When TiNbN2 in P4/mmm is calculated with DFT (PBEsol), the unit cell volume is 39.74 Å³ and the number of atoms in the cell is 4. When CeCd3As3 in #194 is calculated with r2SCAN meta-GGA, the volume of the conventional unit cell (Z = 2) is 366.9 Å³. When LaBiAl2O6 in #44 is calculated with r2SCAN meta-GGA, the unit cell volume (Z = 2) is 219.9 Å³. We ran DFT (PBEsol) on CoAg2NiAl4 in #47 and found that its unit cell volume is 109.5 Å³ and its number of formula units Z is 1. We ran PBE+D3(BJ) on WMoS2Te2 in Pm and found that its cell volume is 255.7 Å³ and its number of atoms in the cell is 12. When Mg2STe in I-42d is calculated with r2SCAN meta-GGA, the volume of the conventional unit cell (16 atoms) is 441.3 Å³ and the volume per atom is 27.58 Å³. When Ir2Si in #129 is calculated with r2SCAN meta-GGA, the unit cell volume (Z = 2) is 85.86 Å³. We ran r2SCAN+U on MnTi2Cl6 in #15 and found that its volume of the conventional unit cell is 874.1 Å³ and its number of atoms in the cell is 36. When ScCuSi in P63mc is calculated with r2SCAN meta-GGA, the unit-cell volume (Z = 2) is 93.84 Å³. When Au2In2SeS3 in #8 is calculated with r2SCAN meta-GGA, the unit-cell volume is 430.1 Å³ and the number of formula units Z is 2. When CuSc2AlO5 in #156 is calculated with LDA+U, the unit cell volume (Z = 1) is 96.50 Å³. We ran r2SCAN meta-GGA on Fe3Zn in I4/mmm (remark: doubtful: it relaxed to a cell whose proportions differ from the given one's by over 8%) and found that its volume of the unit cell is 97.49 Å³ and its number of atoms in the cell is 8.